With r²SCAN+D4, we obtain for C2N4TeS (#7) a unit-cell volume of 269.3 Å³ and a number of formula units Z of 2.
With DFT (PBEsol), we obtain for TiHfN2 (#166) a unit-cell volume (hexagonal axes) of 125.4 Å³, a number of formula units Z of 3 and a volume per atom of 10.45 Å³.